Formula	Space group	experiment	Theory	Remark	Result
Rb₂SiP₄O₁₃	P1̄	-	r2SCAN	-	hull distance 0.0 meV/atom; atomization energy per atom 5.32 eV/atom; ρ 3.15 g/cm^3
BaPu2Se4	Cmcm	-	r2SCAN+rVV10	-	hull distance 21 meV/atom; atomization energy per atom 4.97 eV/atom; ρ 7.36 g/cm^3; heat of formation with spin-orbit effects included -2.028 eV/atom
Cs₂TlIrI₆	Fm3̄m	-	r2SCAN+rVV10	-	hull distance 41 meV/atom; atomization energy per atom 2.93 eV/atom; ρ 5.73 g/cm^3; heat of formation with spin-orbit effects included -0.875 eV/atom
CsTl₂PbBr₅	Immm	-	r2SCAN+rVV10	-	hull distance 78 meV/atom; atomization energy per atom 2.95 eV/atom; ρ 5.28 g/cm^3; heat of formation with spin-orbit effects included -1.106 eV/atom
Pa2NpO7	R-3m	-	r2SCAN	-	hull distance 1 meV/atom; atomization energy per atom 7.50 eV/atom; ρ 9.96 g/cm^3; heat of formation with spin-orbit effects included -3.815 eV/atom
Rb₃Ba₂US₆	C2/m	-	r2SCAN+rVV10	-	hull distance 0.0 meV/atom; atomization energy per atom 4.53 eV/atom; ρ 4.21 g/cm^3; heat of formation with spin-orbit effects included -1.923 eV/atom
TiSnF₆	P2/c	-	r2SCAN+rVV10	-	hull distance 31 meV/atom; atomization energy per atom 4.92 eV/atom; ρ 3.79 g/cm^3; heat of formation with spin-orbit effects included -3.205 eV/atom
C₂₆H₂₄CdF₂N₈O₁₀	P1̄	-	r2SCAN+rVV10	-	hull distance 199 meV/atom; atomization energy per atom 5.03 eV/atom; ρ 1.86 g/cm^3
SrOsTeO6	P312	-	r2SCAN	-	hull distance 24 meV/atom; atomization energy per atom 4.91 eV/atom; ρ 6.42 g/cm^3; heat of formation with spin-orbit effects included -1.653 eV/atom
Rb2KSbCl6	P21/c	-	r2SCAN+rVV10	-	hull distance 15 meV/atom; atomization energy per atom 3.17 eV/atom; ρ 2.84 g/cm^3; heat of formation with spin-orbit effects included -1.839 eV/atom
MgB₂S₄O₁₆	C2/c	-	r2SCAN	-	hull distance 0.0 meV/atom; atomization energy per atom 4.87 eV/atom; ρ 2.63 g/cm^3
BaSc₂Se₄	Cmcm	-	r2SCAN+rVV10	-	hull distance 38 meV/atom; atomization energy per atom 5.17 eV/atom; ρ 5.03 g/cm^3
Sm₂MgIrO₆	P2₁/c	-	r2SCAN	4f levels left out	hull distance 0.0 meV/atom; ρ 8.59 g/cm^3; total magnetic moment without the 4f contribution 0.00 μB per formula unit; heat of formation with spin-orbit effects included -2.779 eV/atom
C₁₅H₁₅N₃O₂S	P1̄	-	r2SCAN+rVV10	-	hull distance 234 meV/atom; atomization energy per atom 4.93 eV/atom; ρ 1.46 g/cm^3
Sr₂Ag(AsO₄)₂	C2/m	-	r2SCAN	-	hull distance 21 meV/atom; atomization energy per atom 4.63 eV/atom; ρ 4.49 g/cm^3
NaEr(SO4)2	P21/m	NaEr(SO4)2 (phase not stated): density = 4.1 g/cm³ (pycnometry)	r2SCAN	4f levels left out	hull distance 0.0 meV/atom; ρ 4.23 g/cm^3
C₁₃H₈N₄O	P1̄	-	r2SCAN+rVV10	-	hull distance 310 meV/atom; atomization energy per atom 5.37 eV/atom; ρ 1.52 g/cm^3
CeCd₃P₃	P6₃/mmc	-	r2SCAN	-	hull distance 0.0 meV/atom; atomization energy per atom 3.13 eV/atom; ρ 5.62 g/cm^3
In₂SeS₂	P3̄m1	-	r2SCAN+rVV10	-	hull distance 35 meV/atom; atomization energy per atom 3.53 eV/atom; ρ 5.24 g/cm^3
FeSc₂PuO₈	Cmmm	-	r2SCAN+U	-	hull distance 134 meV/atom; ρ 5.91 g/cm^3
YbCrPoO₆	P3̄1c	-	r2SCAN	-	hull distance 154 meV/atom; atomization energy per atom 4.74 eV/atom; ρ 7.74 g/cm^3; heat of formation with spin-orbit effects included -1.922 eV/atom
TlBiIn₂I₆	R3	-	r2SCAN+rVV10	-	hull distance 82 meV/atom; atomization energy per atom 2.38 eV/atom; ρ 5.16 g/cm^3; heat of formation with spin-orbit effects included -0.439 eV/atom
SrCa₂Br₆	C2/m	-	r2SCAN+rVV10	-	hull distance 25 meV/atom; atomization energy per atom 4.01 eV/atom; ρ 3.55 g/cm^3
Ba2CeSnO6	Fm-3m	-	r2SCAN	-	hull distance 0.0 meV/atom; atomization energy per atom 5.80 eV/atom; ρ 6.64 g/cm^3; heat of formation with spin-orbit effects included -2.966 eV/atom